Simulation summary

Q: What does BEEF-vdW give for Ti2Ni4ZnAl in P-3m1?
A: The conventional cell volume is 108.1 Å³ and the number of formula units Z is 1.

Task: estimate the DFT (PBEsol) result for BaCa2Ga4 in Immm.
Answer: unit cell volume (14 atoms) 375.5 Å³

Task: estimate the EAM (force field) result for Cu8AgAu in P2/m.
Answer: unit-cell volume (Z = 1) 132.1 Å³

Task: estimate the r2SCAN meta-GGA result for Sr4RhSbO8 in C2/m.
Answer: volume of the unit cell (Z = 2) 398.9 Å³ and volume per atom 14.25 Å³

Task: estimate the r2SCAN meta-GGA result for TaPt6Sn in P4/mmm.
Answer: volume of the conventional unit cell (8 atoms) 128.3 Å³ and volume per atom 16.03 Å³

Task: estimate the PET-OMat-S (machine-learned potential) result for ZrTaNb4N6 in P3m1.
Answer: cell volume (12 atoms) 134.6 Å³

Q: What does HSE06 hybrid DFT give for Rb13Fe17O32 in I-4?
A: The unit-cell volume is 2091 Å³ and the number of formula units Z is 2.

Q: What does PET-OMat-S (machine-learned potential) give for Mn2AlAu in P4/mmm?
A: The unit-cell volume (Z = 1) is 58.47 Å³.

Q: What does r2SCAN meta-GGA give for NbRh3Ga2 in P4/nmm?
A: The volume of the conventional unit cell is 172.2 Å³ and the number of formula units Z is 2.

Task: estimate the r2SCAN meta-GGA result for Pt2BiSbAs2 in P21.
Answer: cell volume (Z = 2) 253.2 Å³ and volume per atom 21.10 Å³

Task: estimate the DFT (PBEsol) result for Sr4SSe3 in P4/mmm.
Answer: volume of the conventional unit cell 231.7 Å³ and number of formula units Z 1

Q: What does r2SCAN meta-GGA give for Ca4SnP in P4/mmm?
A: The cell volume V (Z = 1) is 185.1 Å³.

Q: What does PET-OMat-S (machine-learned potential) give for TiCu in Pmma (remark: doubtful: it relaxed to a cell whose proportions differ from the given one's by over 8%)?
A: The volume of the unit cell (Z = 2) is 57.01 Å³.

Q: What does LDA+SOC give for Sc2BAlN4 in P3m1?
A: The unit cell volume is 87.19 Å³ and the number of atoms in the cell is 8.

Task: estimate the PET-OMat-S (machine-learned potential) result for Mo5W in P4/mmm.
Answer: volume of the conventional unit cell 95.11 Å³ and number of atoms in the cell 6

Task: estimate the r2SCAN meta-GGA result for Li2RuSi in F-43m.
Answer: cell volume 193.0 Å³ and number of formula units Z 4